Simulation summary

germanous oxide (GeO) (Pca21, no. 29), substitutional As impurity at the Ge site | r2SCAN+rVV10 with HSE06 band edges (remark: further charges may be stable) | (+1/-1) defect level above the top of the valence band: 1.50 eV | (+1/-1) defect level below the bottom of the conduction band: 1.21 eV | (-1/-3) defect level above the top of the valence band: 1.56 eV | (-1/-3) defect level below the bottom of the conduction band: 1.15 eV
Sr2Sn (Pnma), Sr vacancy, site 4c at 0.02 0.25 0.18 | HSE06 | (0/-1) defect level above the top of the valence band: 0.01 eV | (0/-1) defect level below the bottom of the conduction band: 0.58 eV | (-1/-2) defect level above the top of the valence band: 0.04 eV | (-1/-2) defect level below the bottom of the conduction band: 0.55 eV
diamond cubic elemental silicon, substitutional S atom paired with a substitutional Zn atom | r²SCAN | (+1/0) defect level above the top of the valence band: -0.08 eV
RbKS (Pnma), Ba on Rb's site | HSE06 | (+1/0) defect level above the top of the valence band: 3.33 eV | (+1/0) defect level below the bottom of the conduction band: 0.07 eV